First-principles data

According to r²SCAN+rVV10, monoclinic ScAl3N4(010) [wurtzite (11-20)] with a rhombohedral Al4C3(0001) overlayer has an ideal work of separation (W_sep) of 1.51 J m-2, a shortest interatomic distance across the interface of 1.90 angstrom and an interface dipole Δ of -0.11 eV.

According to r²SCAN+rVV10, monoclinic TaS3(10-1) with a cubic TiC(100) overlayer has an ideal work of separation (W_sep) of 0.484 J m-2, a shortest interatomic distance across the interface of 1.79 angstrom and a work function difference (film minus the substrate) of -0.332 eV.

At the r²SCAN+rVV10 level, Pnma SrY2O4(001) on P-4m2 InGaP2(100) [zincblende (110)] shows an ideal work of separation (W_sep) of 0.82 J m-2, a shortest interatomic distance across the interface of 1.69 angstrom and an interface dipole Δ of -1.83 eV.

At the r²SCAN+rVV10 level, I-43m Li3NbO4(100) on P213 ZrOS(100) shows an ideal work of separation (W_sep) of 1.49 J m-2, a shortest interatomic distance across the interface of 1.95 angstrom and an interface dipole Δ of -0.21 eV.

At the r²SCAN+rVV10 level, tetragonal AlInP2(112) [zincblende (110)] with an α-Al(110) overlayer (remark: this method failed a lab check: work of separation) shows an ideal work of separation (W_sep) of 1.22 J m-2.

According to r²SCAN+rVV10, cubic Ge(110) with a tetragonal AlGaAs2(100) [zincblende (110)] overlayer has an ideal work of adhesion of 2.14 J m-2, a shortest interatomic distance across the interface of 2.47 angstrom and an interface dipole Δ of -0.29 eV.

According to r²SCAN+rVV10, tetragonal PbClF(001) with a tetragonal Rb2CaH4(001) overlayer has an ideal work of separation (W_sep) of 0.18 J m-2, a shortest interatomic distance across the interface of 3.30 angstrom and an interface dipole Δ of -0.33 eV.

According to r²SCAN+rVV10, Pu2C3-type Y2C3(100) with an anti-ThCr2Si2-type Gd2BiO2(001) overlayer has an ideal work of separation (W_sep) of 1.99 J m-2, a shortest interatomic distance across the interface of 2.84 angstrom and a work function difference (film minus the substrate) of 1.92 eV.

According to r²SCAN+rVV10, I-4 ZnIn2Se4(001) on I4mm BaSrTi2O6(110) [perovskite (100)], fit 2 has an ideal work of separation (W_sep) of 1.14 J m-2, a shortest interatomic distance across the interface of 2.22 angstrom and an interface dipole Δ of 0.273 eV.

At the r²SCAN+rVV10 level, P41212 TeO2(101) on R-3c CaCO3(0001) shows an ideal work of separation (W_sep) of 1.01 J m-2, a shortest interatomic distance across the interface of 2.25 angstrom and an interface dipole Δ of 0.97 eV.

At the r²SCAN+rVV10 level, orthorhombic Au2O3(100) with a tetragonal SrGa4(101) overlayer (remark: this method failed a lab check: work of separation) shows an ideal work of separation (W_sep) of 4.54 J m-2.

At the r²SCAN+rVV10 level, Cmce Ga(100) on P63mc BeO(10-10) (remark: this method failed a lab check: work of separation) shows an ideal work of separation (W_sep) of 0.47 J m-2.